PBEsol run on cubic NbMnCoGa (space group #216) finished: cell volume V = 202.6 Å³, number of formula units Z = 4
r²SCAN+rVV10 run on rock-salt sodium iodide finished: unit cell volume (Z = 4) = 261.8 Å³, volume per atom = 32.72 Å³
r2SCAN run on monoclinic Hg3SeS2 (space group #5) finished: conventional cell volume (12 atoms) = 315.0 Å³
r²SCAN+rVV10 run on orthorhombic strontium bromate (space group #43) finished: volume of the unit cell (72 atoms) = 1140 Å³
HSE06 run on orthorhombic ScAgHfS4 (space group #74) finished: unit cell volume = 614.0 Å³, number of atoms in the cell = 28, volume per atom = 21.93 Å³
r2SCAN run on monoclinic Pd4Sb (space group #12) finished: cell volume = 643.2 Å³, number of atoms in the cell = 40
r²SCAN+rVV10 run on Al2Te3 (space group Cc) finished: volume of the unit cell (Z = 4) = 634.4 Å³
vdW-DF-cx run on rhombohedral SnP2S6 (space group #146) finished: volume of the unit cell (hexagonal axes, 27 atoms) = 599.7 Å³
PBEsol run on TaMo (space group P4/nmm) finished: unit cell volume = 65.51 Å³, number of atoms in the cell = 4
PET-OMAD-S (machine-learned potential) run on L12 ZrAl3 (space group Pm-3m) finished: unit cell volume (Z = 1) = 67.52 Å³
rSCAN run on zinc-blende SiGe (space group #216) finished: unit cell volume = 171.2 Å³, number of formula units Z = 4
r²SCAN+rVV10 run on YRuPbSi (space group P21/m) finished: conventional cell volume = 165.5 Å³, number of atoms in the cell = 8
MACE-MPA-0 (machine-learned potential) run on CaO2 (space group Pna21) finished: conventional cell volume (12 atoms) = 154.1 Å³
rMS-RPBEl run on TaPtCoZn (space group F-43m) (remark: not the ground state) finished: conventional cell volume = 231.0 Å³, number of atoms in the cell = 16
r2SCAN run on orthorhombic ZrNi5B2 (space group #71) finished: unit cell volume = 166.9 Å³, number of formula units Z = 2
vdW-DF-cx run on tetragonal ordered IrGa0.5Al0.5 (space group #123) finished: conventional cell volume = 54.69 Å³, number of atoms in the cell = 4
r²SCAN+D4 run on orthorhombic AuTe2Br (space group #63) finished: unit cell volume = 493.9 Å³, number of atoms in the cell = 16
PET-MAD-S 1.6 (machine-learned potential) run on La6AlTe2 (space group P-62m) finished: unit cell volume = 292.6 Å³, number of atoms in the cell = 9, volume per atom = 32.51 Å³
r²SCAN+rVV10 run on TiSnS4 (space group P-3m1) finished: unit-cell volume (6 atoms) = 127.7 Å³, volume per atom = 21.28 Å³
r²SCAN+D3(BJ) run on trigonal HfSn2S6 (space group #164) finished: conventional cell volume (Z = 1) = 205.1 Å³, volume per atom = 22.79 Å³
PBEsol run on monoclinic ZrHgS2 (space group #15) finished: unit cell volume = 395.1 Å³, number of formula units Z = 4
PET-OMat-S (machine-learned potential) run on monoclinic ordered MnGaAl0.5In0.5 (space group #8) finished: unit cell volume (48 atoms) = 831.8 Å³
PET-MAD-S 1.6 (machine-learned potential) run on orthorhombic Sc2SnO5 (space group #63) finished: unit cell volume = 428.2 Å³, number of formula units Z = 4, volume per atom = 13.38 Å³
r2SCAN run on hexagonal zinc telluride (space group #186) finished: unit cell volume = 114.3 Å³, number of formula units Z = 2, volume per atom = 28.58 Å³